crystal  space group  method  volume per atom [Å³/atom]
HfCrGa2  Pnma  r2SCAN meta-GGA  16
CsTl$_{5}$O$_{8}$ (cesium thallium oxide)  C2/m  r2SCAN meta-GGA  17
La$_{4}$AsSe$_{3}$  Cmmm  r2SCAN+rVV10  28
AgVF$_{6}$ (silver vanadium fluoride)  P4$_{2}$/mcm  r2SCAN meta-GGA  13